NbTi7N8 (space group Fm-3m); DFT (r2SCAN); calculated density 5.81 g/cc; energy above the convex hull of competing phases 27 meV atom⁻¹; E_coh per atom 6.69 eV atom⁻¹; total density of states (TDOS) at E_F 0.40 per eV per atom
zinc-blende CoO (space group F-43m); r2SCAN+U+rVV10; calculated density 5.30 g/cc; vs measured: CoO (CoO(I), NaCl structure, Fm-3m): density 6.4 g/cm³
Ca2BaO3 (space group P-3m1); DFT (r2SCAN); calculated density 4.58 g/cc; energy above the convex hull of competing phases 89 meV atom⁻¹; E_coh per atom 5.43 eV atom⁻¹
AgScTe2O6 (space group P-3m1); DFT (r2SCAN); calculated density 4.60 g/cc; energy above the convex hull of competing phases 131 meV atom⁻¹; E_coh per atom 4.41 eV atom⁻¹
Fe6PbO10 (space group F23); r2SCAN+U; calculated density 4.63 g/cc
NpAsTe (space group P2_1/m); r2SCAN+rVV10; calculated density 9.34 g/cc
KNaBaSn (space group F-43m); DFT (r2SCAN); calculated density 3.701 g/cc; mean nearest-neighbour distance 3.592 Å; cell parameter a 8.296 Å; mean Ba-site bond distance (CN = 8) 3.592 Å
GaGeAs2 (space group P-3m1); r2SCAN+rVV10; calculated density 5.17 g/cc; energy above the convex hull of competing phases 90 meV atom⁻¹; E_coh per atom 3.46 eV atom⁻¹
ZrTa2Zn (space group F-43m); DFT (r2SCAN); calculated density 11.89 g/cc; energy above the convex hull of competing phases 266 meV atom⁻¹; E_coh per atom 5.67 eV atom⁻¹; total density of states (TDOS) at E_F 1.20 per eV per atom
Ba3O (space group Cmme); r2SCAN+rVV10; calculated density 3.28 g/cc; energy above the convex hull of competing phases 57 meV atom⁻¹; E_coh per atom 3.74 eV atom⁻¹; total density of states (TDOS) at E_F 0.76 per eV per atom
Sn8CuSr7O24 (space group P4mm); r2SCANh; calculated density 6.33 g/cc; energy above the convex hull of competing phases 41 meV atom⁻¹
amorphous Ge37Se49Te14; r2SCAN+rVV10 (remark: a learned potential made the glass); mass density (ρ) 4.59 g/cc
amorphous Si64La22Mg8K6 oxide; r2SCAN+rVV10 (remark: a learned potential made the glass); mass density (ρ) 3.48 g/cc
Mg4CdS2Se3 (space group R3m); DFT (r2SCAN); calculated density 3.347 g/cc; mean nearest-neighbour distance 2.507 Å; cell parameter a 4.155 Å; lattice parameter c 50.83 Å; mean Mg-site bond distance (CN = 4) 2.536 Å
Sr2LaCoO5 (space group Pmma); r2SCAN+U; calculated density 5.94 g/cc; energy above the convex hull of competing phases 11 meV atom⁻¹
WMn2B4 (space group Immm); DFT (r2SCAN); calculated density 9.37 g/cc; energy above the convex hull of competing phases 37 meV atom⁻¹; E_coh per atom 5.99 eV atom⁻¹; total density of states (TDOS) at E_F 0.29 per eV per atom
WTiN2 (space group P4/mmm); DFT (r2SCAN); calculated density 11.01 g/cc; E_coh per atom 6.45 eV atom⁻¹; total density of states (TDOS) at E_F 0.50 per eV per atom
amorphous (SiO2)0.607(GeO2)0.346(B2O3)0.047; r2SCAN+rVV10 (remark: a learned potential made the glass); mass density (ρ) 2.673 g/cc; Young's modulus 54.212 GPa; mean coordination of the cations 3.932; mean nearest-neighbour bond distance 1.646 Å; ΔE_f -2.505 eV atom⁻¹
CoFe4 (space group I4/mmm); DFT (r2SCAN); calculated density 8.12 g/cc; energy above the convex hull of competing phases -6 meV atom⁻¹; E_coh per atom 4.79 eV atom⁻¹; total density of states (TDOS) at E_F 0.41 per eV per atom
high-temperature clinoenstatite (magnesium metasilicate) (space group C2/c), NSP calculation; r2SCAN+U+rVV10; calculated density 3.13 g/cc; vs measured: MgSiO3 (enstatite, Pbca): density 3.19 g/cm³ (initial density before shock)
hexagonal InErO3; hybrid DFT (HSE06); calculated density 8.02 g/cc; energy above the convex hull of competing phases 11 meV atom⁻¹
Hf5ZnCs2N8 (space group P2/m); DFT (r2SCAN); calculated density 9.75 g/cc; energy above the convex hull of competing phases 48 meV atom⁻¹; E_coh per atom 5.91 eV atom⁻¹
BeLi2SiC2 (space group I-42d); DFT (r2SCAN); calculated density 2.51 g/cc; energy above the convex hull of competing phases 166 meV atom⁻¹; E_coh per atom 4.54 eV atom⁻¹
Zn2IrSb (space group C2/m); r2SCAN+rVV10; calculated density 10.76 g/cc; energy above the convex hull of competing phases 59 meV atom⁻¹; E_coh per atom 3.70 eV atom⁻¹; total density of states (TDOS) at E_F 0.28 per eV per atom
amorphous (In2O3)0.695(SiO2)0.305; r2SCAN+rVV10 (remark: a learned potential made the glass); mass density (ρ) 6.080 g/cc; Young's modulus 92.881 GPa; mean coordination of the cations 5.329; mean nearest-neighbour bond distance 2.089 Å; ΔE_f -2.015 eV atom⁻¹
V4N3 (space group Pbam); DFT (r2SCAN); calculated density 6.16 g/cc; energy above the convex hull of competing phases 150 meV atom⁻¹; E_coh per atom 5.82 eV atom⁻¹; total density of states (TDOS) at E_F 0.32 per eV per atom
Ti3GeSi2 (space group Cmcm); DFT (r2SCAN); calculated density 4.98 g/cc; energy above the convex hull of competing phases 24 meV atom⁻¹; E_coh per atom 5.27 eV atom⁻¹; total density of states (TDOS) at E_F 0.30 per eV per atom
Al3Pd4Ge (space group R3); DFT (r2SCAN); calculated density 8.25 g/cc; energy above the convex hull of competing phases 24 meV atom⁻¹; E_coh per atom 4.66 eV atom⁻¹; total density of states (TDOS) at E_F 0.20 per eV per atom
In4Se3S2 (space group C2/m); r2SCAN+rVV10; calculated density 5.47 g/cc; energy above the convex hull of competing phases 76 meV atom⁻¹; E_coh per atom 3.39 eV atom⁻¹; total density of states (TDOS) at E_F 0.16 per eV per atom
amorphous (HfO2)0.624(Al2O3)0.156(SiO2)0.22; r2SCAN+rVV10 (remark: a learned potential made the glass); mass density (ρ) 6.509 g/cc; Young's modulus 126.333 GPa; mean coordination of the cations 5.344; mean nearest-neighbour bond distance 1.966 Å; ΔE_f -3.432 eV atom⁻¹
AuAg3LaSi2 (space group Amm2); DFT-PBEsol; calculated density 9.229 g/cc; mean nearest-neighbour distance 2.585 Å; cell parameter a 4.241 Å; unit-cell parameter b 4.284 Å; lattice parameter c 14.18 Å; mean Au-site bond distance (CN = 2) 2.493 Å
Pd13MgCa2Si2 (space group I4mm); DFT (r2SCAN); calculated density 8.87 g/cc; energy above the convex hull of competing phases 39 meV atom⁻¹; E_coh per atom 4.40 eV atom⁻¹; total density of states (TDOS) at E_F 0.30 per eV per atom